Calculated properties

Calculations on In2GaScAs4 (P3m1) with MACE-MPA-0+D3(BJ) (machine-learned potential) yield a unit cell volume (8 atoms) of 218.1 Å³ and a volume per atom of 27.26 Å³.
Calculations on ZrVIr6 (P4/mmm) with PBE yield a unit cell volume of 119.3 Å³ and a number of atoms in the cell of 8.
Calculations on Sc2Zr3MoN6 (C2/m) with PBEsol yield a unit cell volume of 537.1 Å³ and a number of atoms in the cell of 48.
Calculations on Bi2OSeCl2 (Cm) with optPBE-vdW yield a unit cell volume of 313.5 Å³, a number of formula units Z of 2 and a volume per atom of 26.13 Å³.
With SevenNet-0 (machine-learned potential), we obtain for Ga2AlP3 (Cc) a unit cell volume of 501.2 Å³ and a number of formula units Z of 4.
With PBE, we obtain for AuCuSnBi (P3m1) a unit cell volume (4 atoms) of 91.93 Å³ and a volume per atom of 22.98 Å³.
Calculations on NiAl2B6 (C2/m) with MACE-MPA-0 (machine-learned potential) yield a unit cell volume (Z = 2) of 147.6 Å³.
With r2SCAN, we obtain for CrNbC2 (P-6m2) a unit cell volume (Z = 1) of 39.66 Å³ and a volume per atom of 9.915 Å³.